DFT results

L12 TiPd3 in Pm-3m / DFT (LDA) / unit-cell volume: 56.33 Å³ / number of atoms in the cell: 4
C40 vanadium disilicide / DFT-r2SCAN / unit-cell volume (9 atoms): 112.4 Å³
Cd2GeSe4 in C2 / PET-OMAD-S (machine-learned potential) / unit-cell volume (14 atoms): 363.2 Å³
Ag2CuMg4 in R-3m / DFT-r2SCAN / unit-cell volume (hexagonal axes, Z = 3): 398.6 Å³ / volume per atom: 18.98 Å³
CsHfTe2 in R-3m / r2SCAN+rVV10 / unit-cell volume (hexagonal axes, 12 atoms): 402.2 Å³ / volume per atom: 33.52 Å³
AlGaLiSc2 in Pmc21 / DFT-r2SCAN / unit-cell volume (10 atoms): 197.1 Å³
GaGePt in F-43m / DFT (LDA) / unit-cell volume: 206.2 Å³ / number of atoms in the cell: 12
LaNiRhZn in R3m / DFT-HSE06 / unit-cell volume (hexagonal axes): 227.9 Å³ / number of formula units Z: 3